DFT results

formula; symmetry; case; experiment; method; remark; result
silicon lanthanum boron oxide glass (La/(Si+La+B) = 0.34, B/(Si+La+B) = 0.15); -; -; -; r2SCAN+rVV10; a learned potential made the glass; "vibrational entropy at 300 K 2.13 k_B per atom; zero-point energy 90.7 meV/atom"
Sb2Te; Cmcm; -; -; r2SCAN+rVV10; -; "energy above hull 84 meV/atom; cohesive energy 2.69 eV/atom; states at Fermi level 0.48 per eV per atom; unenhanced Sommerfeld coefficient 3.39 mJ/(mol K²); density 6.79 g/cm³; formation energy with spin-orbit coupling 0.015 eV/atom"
dicobalt boride (Co2B); I4/mcm; -; Sommerfeld coefficient 13.401 mJ/(mol K²); PBEsol+DMFT at 600 K with a fixed double counting; -; "magnetic ions' share of the states at the poorer edge of the gap by DMFT, taken as 0 if there is no gap or a wide band sets it 0.00 %; electronic heat capacity coefficient by DMFT 32.91 mJ/(mol K²)"
As-Se-S-Si glass (31 at.% Se, 27 at.% S and 11 at.% Si, balance As); -; -; -; r2SCAN+rVV10; a learned potential made the glass; "vibrational entropy at 300 K 4.27 k_B per atom; zero-point energy 36.7 meV/atom"
PdB; P-3m1; -; -; r2SCAN; -; "lowest optical phonon at the zone centre (negative if imaginary) 106.0 cm⁻¹; mean linear thermal expansion coefficient at 300 K 8.004 10⁻⁶/K; thermal expansion coefficient across the c axis at 300 K 8.976 10⁻⁶/K; thermal expansion coefficient along the c axis at 300 K 6.058 10⁻⁶/K; mean Grüneisen parameter at 300 K 1.546; heat capacity at constant pressure at 300 K 38.90 J/(mol K)"
Ag3Pd2Sc3; P-62m; -; -; r2SCAN; -; "energy above hull 29 meV/atom; cohesive energy 4.15 eV/atom; states at Fermi level 0.74 per eV per atom; unenhanced Sommerfeld coefficient 13.84 mJ/(mol K²); density 7.43 g/cm³"
CuNi; Pm-3m; in the IrCu lattice; -; PBEsol+DMFT; -; electronic heat capacity coefficient γ 26.70 mJ/(mol K²)
AlAuPdTi; F-43m; -; -; r2SCAN; -; "energy above hull 78 meV/atom; cohesive energy 4.57 eV/atom; states at Fermi level 0.56 per eV per atom; unenhanced Sommerfeld coefficient 5.24 mJ/(mol K²); density 10 g/cm³; formation energy with spin-orbit coupling -0.643 eV/atom"
Li2Ag2TiS4; I-42m; -; -; r2SCAN; -; "isochoric heat capacity (50 K) 56.7 J/(mol K); isochoric heat capacity (100 K) 115.2 J/(mol K); isochoric heat capacity (200 K) 179.1 J/(mol K); isochoric heat capacity (298 K) 201.6 J/(mol K); isochoric heat capacity (600 K) 217.8 J/(mol K); isochoric heat capacity (1000 K) 222.3 J/(mol K)"
WVP2; P-3m1; -; -; PBEsol+DMFT; -; electronic heat capacity coefficient γ 5.772 mJ/(mol K²)
TiMnTeO6; P-31c; -; -; r2SCAN+U; -; "isochoric heat capacity (50 K) 21.6 J/(mol K); isochoric heat capacity (100 K) 61.2 J/(mol K); isochoric heat capacity (200 K) 126.0 J/(mol K); isochoric heat capacity (298 K) 164.7 J/(mol K); isochoric heat capacity (600 K) 206.1 J/(mol K); isochoric heat capacity (1000 K) 217.8 J/(mol K)"
CoNi2Cu; Pmmm; -; -; r2SCAN; -; "energy above hull 55 meV/atom; cohesive energy 4.44 eV/atom; states at Fermi level 0.70 per eV per atom; unenhanced Sommerfeld coefficient 6.64 mJ/(mol K²); density 9.22 g/cm³"
Ni9Hf2Y; R-3m; -; -; r2SCAN; -; "energy above hull 40 meV/atom; cohesive energy 5.30 eV/atom; states at Fermi level 0.77 per eV per atom; unenhanced Sommerfeld coefficient 21.7 mJ/(mol K²); density 10.19 g/cm³; formation energy with spin-orbit coupling -0.412 eV/atom"
Mg2BaGe2; I4/mmm; -; -; r2SCAN; -; "energy above hull 0.0 meV/atom; cohesive energy 3.20 eV/atom; states at Fermi level 0.17 per eV per atom; unenhanced Sommerfeld coefficient 2.05 mJ/(mol K²); density 4.45 g/cm³"
MoAu5; P-62m; -; -; PBEsol+DMFT; -; electronic heat capacity coefficient γ 24.720 mJ/(mol K²)
Hf2NbC3; P-3m1; -; -; r2SCAN; -; "energy above hull 0.0 meV/atom; cohesive energy 7.95 eV/atom; states at Fermi level 0.25 per eV per atom; unenhanced Sommerfeld coefficient 3.48 mJ/(mol K²); density 11.17 g/cm³; formation energy with spin-orbit coupling -0.953 eV/atom"